Task: estimate the HISS result for BaBiAs (space group P21/m).
Answer: unit cell volume (Z = 2) 201.7 Å³

Task: estimate the GGA-PBE result for AuCuSn (space group I4/mmm).
Answer: volume of the unit cell 225.6 Å³ and number of atoms in the cell 12

Q: What does r²SCAN give for NbVAs (space group P4/nmm)?
A: The unit cell volume (6 atoms) is 91.44 Å³ and the volume per atom is 15.24 Å³.

Q: What does r²SCAN give for LaY2Bi2SeF (space group P63/mmc)?
A: The cell volume is 380.7 Å³, the number of formula units Z is 2 and the volume per atom is 27.19 Å³.

Q: What does r²SCAN+D3 give for trigonal antimony(III) iodide?
A: The unit cell volume (hexagonal axes) is 1001 Å³, the number of atoms in the cell is 24 and the volume per atom is 41.72 Å³.

Q: What does PET-OMat-S (machine-learned potential) give for sodium bisulfide (space group P21/m)?
A: The unit cell volume (6 atoms) is 105.2 Å³.

Q: What does SevenNet-l3i5 (machine-learned potential) give for LaAuZn2Sn (space group I4mm)?
A: The unit cell volume is 227.8 Å³, the number of atoms in the cell is 10 and the volume per atom is 22.78 Å³.

Task: estimate the GGA-PBE result for Na2Pb7 (space group P-3m1).
Answer: cell volume 313.6 Å³ and number of formula units Z 1

Q: What does GGA-PBEsol give for cadmium monoantimonide (space group Pbca)?
A: The volume of the unit cell is 454.8 Å³, the number of atoms in the cell is 16 and the volume per atom is 28.43 Å³.

Task: estimate the r²SCAN result for Ni3Rh2Pt4Ag2 (space group R-3m).
Answer: cell volume (hexagonal axes) 471.2 Å³, number of atoms in the cell 33 and volume per atom 14.28 Å³

Q: What does DFT-LDA give for tetragonal lanthanum orthovanadate (space group I41/amd)?
A: The volume of the conventional unit cell is 347.6 Å³ and the number of atoms in the cell is 24.

Task: estimate the HSEsol result for BaMg3Cd12Te16 (space group I-43m).
Answer: unit cell volume 2234 Å³ and number of formula units Z 2

Q: What does GGA-PBEsol give for Zn5HgTe6 (space group P1)?
A: The volume of the unit cell (12 atoms) is 312.2 Å³ and the volume per atom is 26.02 Å³.

Task: estimate the GGA-PBE result for bismuth indate (space group Pnma).
Answer: unit cell volume 284.5 Å³ and number of formula units Z 4

Task: estimate the r²SCAN result for CaPtGe (space group Imm2).
Answer: cell volume (12 atoms) 237.3 Å³ and volume per atom 19.77 Å³

Task: estimate the GGA-PBEsol result for face-centered cubic ruthenium metal.
Answer: unit-cell volume (4 atoms) 53.43 Å³

Q: What does GGA-PBEsol give for Rh2AsBi (space group P21/c)?
A: The volume of the conventional unit cell (16 atoms) is 289.0 Å³ and the volume per atom is 18.06 Å³.

Q: What does r²SCAN+rVV10 give for Al2Si4O10(O2) (space group P-1)?
A: The conventional cell volume (Z = 1) is 215.1 Å³.

Task: estimate the r²SCAN result for LiCaBi (space group Pnma).
Answer: cell volume 312.0 Å³ and number of formula units Z 4

Q: What does r²SCAN give for Mn ferrite (space group Cm)?
A: The cell volume V is 298.5 Å³ and the number of atoms in the cell is 28.

Q: What does r²SCAN+D3(BJ)-ATM give for Mg5S3SeTe (space group R3m)?
A: The volume of the conventional unit cell (hexagonal axes, 30 atoms) is 751.5 Å³.

Task: estimate the r²SCAN result for KAg4F4 (space group Cmmm).
Answer: unit-cell volume 283.9 Å³ and number of formula units Z 2

Q: What does r²SCAN give for ZnMnS2 (space group P-4m2)?
A: The unit cell volume is 81.72 Å³, the number of atoms in the cell is 4 and the volume per atom is 20.43 Å³.

Task: estimate the r²SCAN result for Sc3Ru2NiSn3 (space group P-62m).
Answer: unit cell volume 163.3 Å³, number of atoms in the cell 9 and volume per atom 18.14 Å³

Task: estimate the rigid-ion Morse (force field) result for MgZnTi2O6 (space group Cm) (remark: doubtful: it relaxed to a cell whose proportions differ from the given one's by over 8%).
Answer: volume of the unit cell 227.9 Å³ and number of atoms in the cell 20

Task: estimate the revPBE result for Tl2Ba2CaCu2O8 (space group I4/mmm).
Answer: unit cell volume 473.4 Å³ and number of atoms in the cell 30

Task: estimate the rev-vdW-DF2 result for TiV3SSe7 (space group Pm).
Answer: unit-cell volume (Z = 1) 241.2 Å³

Task: estimate the r²SCAN result for Ti4PdAg (space group P4/mmm).
Answer: volume of the unit cell 99.30 Å³ and number of formula units Z 1

Task: estimate the MACE-MPA-0 (machine-learned potential) result for Mg2LuBiO6 (space group R3).
Answer: conventional cell volume (hexagonal axes, 30 atoms) 373.0 Å³

Task: estimate the r²SCAN result for BaCu2Se2 (space group I4/mmm).
Answer: unit-cell volume 215.0 Å³ and number of atoms in the cell 10

Task: estimate the GGA-PBEsol result for PdNi3 (space group Pmmm).
Answer: unit cell volume (4 atoms) 46.16 Å³

Q: What does r²SCAN+SOC give for La3GeSeS (space group C2)?
A: The conventional cell volume (12 atoms) is 341.9 Å³.